| Compound | Symmetry | Method | net spin moment [μB per atom] |
|---|---|---|---|
| cesium barium neptunium oxide CsBaNp2O7 | No. 123 | r2SCAN | 0.09 |
| Ba2TeBr2F | No. 72 | r²SCAN+rVV10 | 0.02 |